Computed values

When Pb<sub>3</sub>La<sub>5</sub>Sb in P6<sub>3</sub>/mcm is calculated with r2SCAN, the elastic constant C<sub>11</sub> is 102 GPa, the elastic constant C<sub>12</sub> is 34.2 GPa, the elastic constant C<sub>13</sub> is 32.2 GPa, the elastic constant C<sub>33</sub> is 34.9 GPa and the elastic constant C<sub>44</sub> is 24.3 GPa.

We ran r²SCAN+U on CrCuAgF<sub>6</sub> in C2/c and found that its elastic constant C<sub>11</sub> is 92.7 GPa, its elastic constant C<sub>12</sub> is 56.5 GPa, its elastic constant C<sub>13</sub> is 35.7 GPa, its elastic constant C<sub>22</sub> is 109 GPa, its elastic constant C<sub>23</sub> is 40.6 GPa and its elastic constant C<sub>33</sub> is 46.2 GPa.

We ran r²SCAN+rVV10 on Cu<sub>2</sub>Cs<sub>2</sub>Sb<sub>2</sub>Se<sub>5</sub> in P-1 and found that its elastic constant C<sub>44</sub> is 11.3 GPa, its elastic constant C<sub>55</sub> is 10.3 GPa, its elastic constant C<sub>66</sub> is 7.8 GPa, its elastic constant C<sub>14</sub> is -2.4 GPa, its elastic constant C<sub>15</sub> is -0.8 GPa and its elastic constant C<sub>16</sub> is -4.3 GPa.

We ran r2SCAN on alpha-IrV in Cmmm and found that its elastic constant C<sub>11</sub> is 460 GPa, its elastic constant C<sub>12</sub> is 227 GPa, its elastic constant C<sub>13</sub> is 166 GPa, its elastic constant C<sub>22</sub> is 428 GPa, its elastic constant C<sub>23</sub> is 169 GPa and its elastic constant C<sub>33</sub> is 509 GPa.

When Nb<sub>7</sub>Li<sub>3</sub>O<sub>19</sub> in P6<sub>3</sub>/m is calculated with r2SCAN (remark: elastically unstable), the elastic constant C<sub>11</sub> is 206 GPa, the elastic constant C<sub>12</sub> is 277 GPa, the elastic constant C<sub>13</sub> is 88.7 GPa, the elastic constant C<sub>33</sub> is 339 GPa and the elastic constant C<sub>44</sub> is 70.0 GPa.

We ran r²SCAN+rVV10 on SnZnCu<sub>2</sub>TeSe<sub>3</sub> in Cm and found that its elastic constant C<sub>11</sub> is 107 GPa, its elastic constant C<sub>12</sub> is 32.5 GPa, its elastic constant C<sub>13</sub> is 53.4 GPa, its elastic constant C<sub>22</sub> is 102 GPa, its elastic constant C<sub>23</sub> is 53.3 GPa and its elastic constant C<sub>33</sub> is 85.3 GPa.

When Zn<sub>3</sub>CuSc<sub>2</sub> in Pmm2 is calculated with r2SCAN, the elastic constant C<sub>11</sub> is 120 GPa, the elastic constant C<sub>12</sub> is 50.3 GPa, the elastic constant C<sub>13</sub> is 48.1 GPa, the elastic constant C<sub>22</sub> is 194 GPa, the elastic constant C<sub>23</sub> is 62.6 GPa and the elastic constant C<sub>33</sub> is 198 GPa.

When AgMg<sub>11</sub>Y in C2/m is calculated with r2SCAN, the elastic constant C<sub>44</sub> is 41.9 GPa, the elastic constant C<sub>55</sub> is 31.2 GPa, the elastic constant C<sub>66</sub> is 28.9 GPa, the elastic constant C<sub>15</sub> is 0.3 GPa, the elastic constant C<sub>25</sub> is -3.4 GPa and the elastic constant C<sub>35</sub> is 0.6 GPa.

We ran r2SCAN on RuTi<sub>2</sub>S<sub>4</sub> in C2/m and found that its elastic constant C<sub>44</sub> is 74.2 GPa, its elastic constant C<sub>55</sub> is 77.1 GPa, its elastic constant C<sub>66</sub> is 77.5 GPa, its elastic constant C<sub>15</sub> is -10.7 GPa, its elastic constant C<sub>25</sub> is 16.3 GPa and its elastic constant C<sub>35</sub> is 34.2 GPa.

When Ir<sub>2</sub>HfSc<sub>3</sub> in Pmc2<sub>1</sub> is calculated with r2SCAN, the elastic constant C<sub>44</sub> is 10.8 GPa, the elastic constant C<sub>55</sub> is 40.8 GPa and the elastic constant C<sub>66</sub> is 28.5 GPa.

We ran r2SCAN on PdAgGa4 in Fddd and found that its elastic constant C<sub>44</sub> is 35.4 GPa, its elastic constant C<sub>55</sub> is 49.5 GPa and its elastic constant C<sub>66</sub> is 10.5 GPa.

When C12H16N2O12 in P-1 is calculated with r²SCAN+rVV10, the elastic constant C<sub>45</sub> is 12.0 GPa, the elastic constant C<sub>46</sub> is 4.7 GPa and the elastic constant C<sub>56</sub> is 12.8 GPa.

When In2S3 in C2/m is calculated with r2SCAN, the elastic constant C<sub>11</sub> is 96.9 GPa, the elastic constant C<sub>12</sub> is 27.2 GPa, the elastic constant C<sub>13</sub> is 22.9 GPa, the elastic constant C<sub>22</sub> is 101 GPa, the elastic constant C<sub>23</sub> is 24.0 GPa and the elastic constant C<sub>33</sub> is 89.9 GPa.

We ran r²SCAN+rVV10 on Rb<sub>3</sub>BAs<sub>2</sub> in C2/c and found that its elastic constant C<sub>11</sub> is 30.8 GPa, its elastic constant C<sub>12</sub> is 12.1 GPa, its elastic constant C<sub>13</sub> is 14.1 GPa, its elastic constant C<sub>22</sub> is 27.0 GPa, its elastic constant C<sub>23</sub> is 12.6 GPa and its elastic constant C<sub>33</sub> is 31.0 GPa.

When FeSn2(CN)6 in P-3 is calculated with r²SCAN+rVV10, the elastic constant C<sub>11</sub> is 58.7 GPa, the elastic constant C<sub>12</sub> is 10.0 GPa, the elastic constant C<sub>13</sub> is 15.9 GPa, the elastic constant C<sub>33</sub> is 24.6 GPa, the elastic constant C<sub>44</sub> is 25.4 GPa and the elastic constant C<sub>14</sub> is 14.7 GPa.

When NaCl-type CsBr is calculated with r²SCAN+rVV10, the elastic constant C<sub>11</sub> is 35.3 GPa, the elastic constant C<sub>12</sub> is 3.2 GPa and the elastic constant C<sub>44</sub> is 2.2 GPa.